DFT results

compound  space group  system  functional  remark  result
Ca4Al2Si2O11  C2  electrons  HSE06+SOC  -  Seebeck coefficient at 600 K and a carrier concentration of 1e+18 cm⁻³ -487 μV K⁻¹; Seebeck coefficient at 600 K and a carrier concentration of 1e+19 cm⁻³ -292 μV K⁻¹; Seebeck coefficient at 600 K and a carrier concentration of 1e+20 cm⁻³ -122 μV K⁻¹
AlB2-type HfB2  -  holes  HSE06+SOC  -  Seebeck coefficient at 600 K and a carrier concentration of 1e+18 cm⁻³ -20 μV K⁻¹; Seebeck coefficient at 600 K and a carrier concentration of 1e+19 cm⁻³ -20 μV K⁻¹; Seebeck coefficient at 600 K and a carrier concentration of 1e+20 cm⁻³ -20 μV K⁻¹; Seebeck coefficient at 600 K and a carrier concentration of 1e+21 cm⁻³ -25 μV K⁻¹
Na2S2O8  P-1  holes  r²SCAN+SOC  The holes are so heavy that they may hop rather than move in bands, which the calculation assumes  Seebeck coefficient at 600 K and a carrier concentration of 1e+18 cm⁻³ 822 μV K⁻¹; Seebeck coefficient at 600 K and a carrier concentration of 1e+19 cm⁻³ 623 μV K⁻¹; Seebeck coefficient at 600 K and a carrier concentration of 1e+20 cm⁻³ 425 μV K⁻¹; Seebeck coefficient at 600 K and a carrier concentration of 1e+21 cm⁻³ 224 μV K⁻¹
tetragonal CaTiO3  I4/mcm  electrons  r²SCAN+SOC  -  Seebeck coefficient at 600 K and a carrier concentration of 1e+18 cm⁻³ -734 μV K⁻¹; Seebeck coefficient at 600 K and a carrier concentration of 1e+19 cm⁻³ -536 μV K⁻¹; Seebeck coefficient at 600 K and a carrier concentration of 1e+20 cm⁻³ -338 μV K⁻¹; Seebeck coefficient at 600 K and a carrier concentration of 1e+21 cm⁻³ -147 μV K⁻¹
Na2Al(OH)4Cl  P4/nmm  electrons  HSE06+SOC  -  Seebeck coefficient at 600 K and a carrier concentration of 1e+18 cm⁻³ -484 μV K⁻¹; Seebeck coefficient at 600 K and a carrier concentration of 1e+19 cm⁻³ -288 μV K⁻¹; Seebeck coefficient at 600 K and a carrier concentration of 1e+20 cm⁻³ -116 μV K⁻¹
Hf2Se3S  P-3m1  electrons  HSE06+SOC  -  Seebeck coefficient at 600 K and a carrier concentration of 1e+18 cm⁻³ -634 μV K⁻¹; Seebeck coefficient at 600 K and a carrier concentration of 1e+19 cm⁻³ -437 μV K⁻¹; Seebeck coefficient at 600 K and a carrier concentration of 1e+20 cm⁻³ -251 μV K⁻¹; Seebeck coefficient at 600 K and a carrier concentration of 1e+21 cm⁻³ -115 μV K⁻¹
TlCu2TaS4  Ama2  electrons  r²SCAN+SOC  -  Seebeck coefficient at 600 K and a carrier concentration of 1e+18 cm⁻³ -684 μV K⁻¹; Seebeck coefficient at 600 K and a carrier concentration of 1e+19 cm⁻³ -486 μV K⁻¹; Seebeck coefficient at 600 K and a carrier concentration of 1e+20 cm⁻³ -292 μV K⁻¹; Seebeck coefficient at 600 K and a carrier concentration of 1e+21 cm⁻³ -121 μV K⁻¹
sulvanite Cu3NbSe4  -  holes  r²SCAN+SOC  -  Seebeck coefficient at 600 K and a carrier concentration of 1e+18 cm⁻³ 669 μV K⁻¹; Seebeck coefficient at 600 K and a carrier concentration of 1e+19 cm⁻³ 471 μV K⁻¹; Seebeck coefficient at 600 K and a carrier concentration of 1e+20 cm⁻³ 279 μV K⁻¹; Seebeck coefficient at 600 K and a carrier concentration of 1e+21 cm⁻³ 119 μV K⁻¹
Zn2OS  I-42d  holes  HSE06+SOC  -  Seebeck coefficient at 600 K and a carrier concentration of 1e+18 cm⁻³ 701 μV K⁻¹; Seebeck coefficient at 600 K and a carrier concentration of 1e+19 cm⁻³ 504 μV K⁻¹; Seebeck coefficient at 600 K and a carrier concentration of 1e+20 cm⁻³ 312 μV K⁻¹; Seebeck coefficient at 600 K and a carrier concentration of 1e+21 cm⁻³ 156 μV K⁻¹
ordered CdSe0.5S0.5  P3m1  holes  r²SCAN+SOC  -  Seebeck coefficient at 600 K and a carrier concentration of 1e+18 cm⁻³ 594 μV K⁻¹; Seebeck coefficient at 600 K and a carrier concentration of 1e+19 cm⁻³ 398 μV K⁻¹; Seebeck coefficient at 600 K and a carrier concentration of 1e+20 cm⁻³ 222 μV K⁻¹; Seebeck coefficient at 600 K and a carrier concentration of 1e+21 cm⁻³ 93 μV K⁻¹
RhAsS  Pca21  electrons  HSE06+SOC  -  Seebeck coefficient at 600 K and a carrier concentration of 1e+18 cm⁻³ -692 μV K⁻¹; Seebeck coefficient at 600 K and a carrier concentration of 1e+19 cm⁻³ -494 μV K⁻¹; Seebeck coefficient at 600 K and a carrier concentration of 1e+20 cm⁻³ -305 μV K⁻¹; Seebeck coefficient at 600 K and a carrier concentration of 1e+21 cm⁻³ -155 μV K⁻¹
AgAlSnTe4  I-4  holes  HSE06+SOC  -  Seebeck coefficient at 600 K and a carrier concentration of 1e+18 cm⁻³ 488 μV K⁻¹; Seebeck coefficient at 600 K and a carrier concentration of 1e+19 cm⁻³ 301 μV K⁻¹; Seebeck coefficient at 600 K and a carrier concentration of 1e+20 cm⁻³ 168 μV K⁻¹; Seebeck coefficient at 600 K and a carrier concentration of 1e+21 cm⁻³ 85 μV K⁻¹